Calculated properties

| Formula | Symmetry | Functional | Remark | Result |
|---|---|---|---|---|
| Cu₂MnSnS₄ | I4̄ | RPBE | another spin order may be lower | net moment per formula unit 4.95 μB |
| ScTcO₄ | I4₁md | r2SCAN | - | net magnetic moment 2.00 μB/formula unit |